Calculated properties

formula  space group  system  theory  remark  result
Li4MnRhO6  C2  -  r²SCAN+U  -  V_zz(Mn) 1.36 ×10²¹ V/m²; EFG asymmetry parameter η at the Mn site 0.26; magnitude of e²qQ/h at the Mn site 10.8 MHz; Mn NQR frequency ν_NQR (highest line) 3.21 MHz; V_zz(Rh) -18.8 ×10²¹ V/m²; EFG asymmetry parameter η at the Rh site 0.12
SrV3O6  Immm  -  r2SCAN  -  volume per atom 11.2 Å3/atom
NbMg2Li3O6  Fddd  -  r2SCAN  -  volume per atom 9.2 Å3/atom
TiHf2CN2  I4mm  -  TM  -  D(E) averaged from about 0.2 eV below to about 0.2 eV above E_F 0.314 states/eV per atom
GdRbTeSe  R3m  -  r²SCAN+rVV10  -  effective hole mass parallel to the ab plane 0.51 m0; m_h* along c 3.9 m0
InCdSbSe  R3m  substitutional Zn impurity at the Cd site, on 1 of 7 sublattice sites  r²SCAN+SOC  doubtful: it includes the strain energy of another functional's geometry  substitution energy E_sub 0.17 eV
Y6CP2Se3  C2/m  -  r2SCAN  -  Y 4d orbital occupancy per atom 2.0; C 2p orbital occupancy per atom 3.4; occupied C 2p band centre relative to E_F -2.12 eV; P 3p orbital occupancy per atom 4.0; occupied P 3p band centre relative to E_F -3.27 eV; Se 4p orbital occupancy per atom 4.7
glassy SiAlSrOxNy (Si:Al:Sr = 58:33:9, O:N = 50:50)  -  -  r²SCAN+rVV10  a learned potential made the glass  high-frequency dielectric constant ε_∞ 3.30; relative permittivity ε_r (static) 8.41